Compound, Space group, Functional, Result
Zr4CN2, I4/mmm, rev-vdW-DF2, cell volume V (Z = 2) 197.2 Å³
monoclinic NbOI₂ (niobium oxide diiodide), C2, rev-vdW-DF2, volume of the conventional unit cell (16 atoms) 433.3 Å³
tetragonal ordered LaIn₀.₅Ga₀.₅, P4/mmm, DFT-PBEsol, conventional cell volume (4 atoms) 110.0 Å³; volume per atom 27.49 Å³
orthorhombic Cs₃FH₂, Cmmm, DFT-r2SCAN, cell volume V 720.3 Å³; number of formula units Z 4
Li2Ca7TlN2, Cmmm, DFT-r2SCAN, cell volume V 625.7 Å³; number of atoms in the cell 24
Au10ZnAg, C2/m, DFT-PBEsol, conventional cell volume (24 atoms) 401.6 Å³; volume per atom 16.74 Å³
tetragonal Sn₃Y₅, I4/mcm, DFT-r2SCAN, unit-cell volume (Z = 4) 905.0 Å³
monoclinic Br₄IK₂Rb, C2/c, r2SCAN+rVV10, cell volume V 1268 Å³; number of atoms in the cell 32; volume per atom 39.62 Å³